{"compound": "Ca2V2O7", "space_group": "C2/m", "method": "r²SCAN", "remark": "doubtful", "reciprocal of the direction-averaged inverse hole effective mass [m_0]": 3.778}
{"compound": "CsLaOTe", "space_group": "R3m", "method": "r²SCAN", "remark": "doubtful", "reciprocal of the direction-averaged inverse hole effective mass [m_0]": 0.523}